First-principles data

[rev-vdW-DF2] W2TiMoTe8 in P3m1: unit-cell volume = 309.2 Å³, number of atoms in the cell = 12
[r2SCAN+U] CuRhO3 in Cmmm, No. 65: unit-cell volume = 208.6 Å³, number of atoms in the cell = 20
[MACE-MPA-0 (machine-learned potential)] Pb4TeSSe2 in I4/mmm, No. 139: unit-cell volume = 495.3 Å³, number of formula units Z = 2
[PBE] cubic PbTiO3 in Pm-3m: unit-cell volume = 62.56 Å³, number of atoms in the cell = 5
[PET-OMat-S+D3(BJ) (machine-learned potential)] C10H12Br2CuN4O2 in P-1: unit-cell volume (31 atoms) = 326.1 Å³
[mBEEF] RbKS in Pnma, No. 62: unit-cell volume (Z = 4) = 400.4 Å³
[LDA] Zn2SSe in P-4m2, No. 115: unit-cell volume = 80.88 Å³, number of formula units Z = 1, volume per atom = 20.22 Å³
[PBEsol] SnGe in I-4m2, No. 119: unit-cell volume = 90.18 Å³, number of formula units Z = 2, volume per atom = 22.55 Å³